Computed values

Q: What does r2SCAN give for CdLi (space group Pm-3m, no. 221)?
A: The unit cell volume is 35.66 Å³ and the number of formula units Z is 1.

Task: estimate the r2SCAN result for S4Te3Y4 (space group C2/m, no. 12).
Answer: cell volume (22 atoms) 614.3 Å³ and volume per atom 27.92 Å³

Task: estimate the LDA result for Li3Nb2VCo3Al3 (space group Imm2).
Answer: cell volume V (24 atoms) 290.3 Å³

Q: What does r²SCAN+rVV10 give for AgNpScSe4 (space group Imma, no. 74)?
A: The unit-cell volume is 741.7 Å³ and the number of formula units Z is 4.

Task: estimate the r2SCAN result for GaO6TeY (space group P-31c, no. 163).
Answer: unit cell volume (Z = 2) 220.3 Å³ and volume per atom 12.24 Å³

Task: estimate the HSEsol result for Ga2Se2Te (space group I41md, no. 109).
Answer: unit-cell volume (Z = 4) 563.0 Å³

Q: What does PBEsol give for Ag2AlCo (space group R-3m, no. 166)?
A: The unit cell volume (hexagonal axes) is 178.3 Å³ and the number of formula units Z is 3.

Task: estimate the r²SCAN+rVV10 result for SeSn2Te2 (space group R-3m, no. 166).
Answer: unit cell volume (hexagonal axes, 15 atoms) 446.7 Å³ and volume per atom 29.78 Å³

Q: What does PBE give for Cd2Al3InO8 (space group R-3m)?
A: The cell volume V (hexagonal axes) is 489.8 Å³ and the number of formula units Z is 3.

Q: What does r²SCAN+U+rVV10 give for BCuF5 (space group C2/c, no. 15)?
A: The cell volume V is 328.2 Å³ and the number of atoms in the cell is 28.

Task: estimate the r2SCAN result for Co4Ni3 (space group P63/m).
Answer: volume of the conventional unit cell (Z = 2) 148.4 Å³

Q: What does r²SCAN+rVV10 give for Bi2CaO4 (space group C2/m, no. 12)?
A: The cell volume V (14 atoms) is 236.6 Å³.

Task: estimate the r2SCAN result for AuLaO (space group R-3m, no. 166).
Answer: unit cell volume (hexagonal axes) 382.5 Å³ and number of formula units Z 6

Task: estimate the HSE03 result for LuPd4 (space group I4/m, no. 87).
Answer: unit cell volume 166.4 Å³ and number of formula units Z 2

Task: estimate the PET-MAD-S 1.6 (machine-learned potential) result for CuInSSe (space group P3m1).
Answer: volume of the unit cell (Z = 1) 92.05 Å³

Task: estimate the PBEsol result for Cs2IrF6 (caesium hexafluoroiridate(IV)) (space group Fm-3m, no. 225).
Answer: cell volume V 723.6 Å³, number of atoms in the cell 36 and volume per atom 20.10 Å³

Task: estimate the TPSS result for In4PAs3 (space group Pm).
Answer: cell volume 228.1 Å³ and number of atoms in the cell 8

Task: estimate the r²SCAN+D3(BJ) result for Sr3NF3 (space group Pm-3m).
Answer: unit-cell volume 135.2 Å³ and number of atoms in the cell 7

Q: What does r2SCAN give for W3Sn2 (space group Pmma)?
A: The volume of the unit cell is 1866 Å³, the number of atoms in the cell is 80 and the volume per atom is 23.32 Å³.

Q: What does PBEsol give for OTe5Zn6 (space group Pm, no. 6)?
A: The volume of the conventional unit cell (Z = 1) is 297.6 Å³ and the volume per atom is 24.80 Å³.

Task: estimate the r2SCAN result for AlPtW2 (space group Pmmm, no. 47).
Answer: volume of the conventional unit cell 61.15 Å³ and number of formula units Z 1

Q: What does r²SCAN+rVV10 give for Ba2Nd3Te6 (space group C2/m, no. 12)?
A: The unit cell volume (Z = 2) is 863.7 Å³.

Q: What does PBEsol give for BaSiF6 (barium fluosilicate) (space group Fm-3m, no. 225)?
A: The cell volume is 618.6 Å³, the number of formula units Z is 4 and the volume per atom is 19.33 Å³.

Task: estimate the r2SCAN result for AsCeO2Y (space group I4mm, no. 107).
Answer: cell volume 178.3 Å³ and number of formula units Z 2